Simulation summary

At the VASP (PBEsol with hybrid band edges) level, CuInS2:Li (N_Li = 10^19 cm⁻³, T_growth = 950 °C, anion share = 1, Cu share = 1) (remark: a lower limit) shows a log₁₀ solid solubility (cm⁻³) of 21.50.
At the DFT-r2SCAN level, trigonal CuRhSe2 (#156) shows a magnetic moment of 0.00 μ_B/atom.